Simulation summary

Co3Ni [P4/mmm] was studied in r2SCAN, where its zz component of the Ni electric-field-gradient tensor in its principal axis system equals -0.67 ×10²¹ V/m², its EFG asymmetry parameter η at the Ni site equals 0.00, its magnitude of the Ni quadrupole coupling constant equals 2.61 MHz and its highest-frequency Ni NQR line equals 1.31 MHz. Within r2SCAN, the (20-1) surface of TlTi5Se8 [C2/m] (ending in half a plane of Tl over Se) is found to have an E_surf of 0.23 J m⁻². Within r2SCAN, Sr2NF [R-3m] is found to have a highest polar longitudinal optical phonon frequency of 481 cm-1. Within r2SCAN+rVV10 with HSE06 band edges, interstitial Ca (Ca_i) in olivine-type Ca2SiSe4 (in the growth environment that most promotes this defect) (remark: further charges may be stable) is found to have a formation energy ΔEf with the Fermi level at the center of the bandgap of 2.61 eV. Within r2SCAN, ScP2O7 [P2_1] is found to have a stiffness matrix element C44 of 49.2 GPa, a stiffness matrix element C55 of 17.9 GPa, a stiffness matrix element C66 of 47.3 GPa, a stiffness matrix element C15 of -13.7 GPa, a stiffness matrix element C25 of -15.7 GPa and a stiffness matrix element C35 of -12.3 GPa. Within PBEsol, Au4Mg2Se3S5 [P1] is found to have an average electron effective mass of 0.77 mₑ. Within PBEsol, NbHf2VC4 [Cmmm] is found to have a Debye temperature from elastic constants of 651.3 K. Within PBEsol, Y2ZnMg3Si4 [Fmmm] is found to have a ΔHf of -0.41 eV atom⁻¹.